Computed values

## Ni5AsTe2 in Fmmm, orthorhombic
r2SCAN+D3(BJ) results
volume: 15.9 Å³ per atom

## Ir4Cr in I4/m, tetragonal
DFT-PBEsol results
volume: 13.5 Å³ per atom

## ordered InP0.5As0.25Sb0.25 in P3m1, trigonal
r2SCANh+SOC results
volume: 28.4 Å³ per atom

## Ti6Pt5Zn in C2/m
DFT-r2SCAN results
volume: 15.4 Å³ per atom

## Sr3Bi2 in R-3c
DFT-PBEsol results
volume: 44.8 Å³ per atom

## Ga3Mn4Ti2C3 in C2/c, monoclinic
DFT-r2SCAN results
volume: 12.0 Å³ per atom

## Ni2PdPtSi2 in P3m1, trigonal
AM05 results
remark: doubtful: it relaxed to a cell whose proportions differ from the given one's by over 8%
volume: 12.7 Å³ per atom

## Rb2CsAt3 in P-3m1, trigonal
DFT-PBEsol results
volume: 54.3 Å³ per atom